DFT results

Er3OsSi2 [P63/mcm]
functional: r2SCAN
remark: 4f moments left out
magnetic moment: 0.00 μB per atom

Cs2AgFe2O3 [P6_3/m]
functional: r2SCAN
magnetic moment: 0.00 μB per atom

Y2RuGa6 [Fm-3m]
functional: PBE
magnetic moment: 0.00 μB per atom

CsMnF6 [Pa-3]
functional: r²SCAN+U
remark: the magnetic order is undecided
magnetic moment: 0.25 μB per atom